Calculated properties

DFT (r2SCAN) gives Ga2SiO5 [Pnma] a unit cell volume of 361.6 Å³ and a number of atoms in the cell of 32.

DFT (r2SCAN) gives CaPd [Pnma] a cell volume of 185.4 Å³ and a number of formula units Z of 4.

DFT-PBEsol predicts that Zr2N [#136] has a cell volume V of 94.37 Å³ and a number of atoms in the cell of 6.

DFT-PBEsol predicts that AgAlS2 (silver thioaluminate) [#156] has a unit-cell volume of 71.50 Å³ and a number of formula units Z of 1.

rVV10 gives ZnSb2P2I2 [R3m] a unit-cell volume (hexagonal axes, Z = 6) of 1280 Å³.

DFT-PBEsol predicts that Zn2CdSSe2 [#44] has a cell volume (12 atoms) of 277.5 Å³.

DFT (r2SCAN) gives Co6FeMn5 [#65] a volume of the conventional unit cell of 278.6 Å³ and a number of atoms in the cell of 24.

r²SCAN+rVV10 predicts that Hf3K4Se14 [#15] has a cell volume V (Z = 4) of 2346 Å³ and a volume per atom of 27.93 Å³.

MACE-MPA-0+D3(BJ) (machine-learned potential) predicts that AlInO3 [#161] has a volume of the unit cell (hexagonal axes, Z = 6) of 309.7 Å³ and a volume per atom of 10.32 Å³.

SevenNet-l3i5 (machine-learned potential) predicts that GeZrO4 [#115] has a unit cell volume (6 atoms) of 66.94 Å³.

MACE-MPA-0 (machine-learned potential) gives V5NbTa8 [#6] a volume of the conventional unit cell (14 atoms) of 231.2 Å³ and a volume per atom of 16.52 Å³.

MACE-MPA-0 (machine-learned potential) gives La2Rh3Ni [R-3m] a unit cell volume (hexagonal axes) of 333.4 Å³ and a number of formula units Z of 3.

DFT (LDA) gives GeSiN2 [R3m] a volume of the unit cell (hexagonal axes) of 154.8 Å³ and a number of atoms in the cell of 12.

DFT-PBE predicts that hcp Au [P63/mmc] has a cell volume (2 atoms) of 36.44 Å³.

DFT (LDA) gives ordered In0.25Al0.25Ga0.5As0.75Sb0.25 [#8] a cell volume (16 atoms) of 404.8 Å³.

MACE-MPA-0 (machine-learned potential) predicts that BiAlSc2O6 [#146] has a unit-cell volume (hexagonal axes, Z = 3) of 359.5 Å³.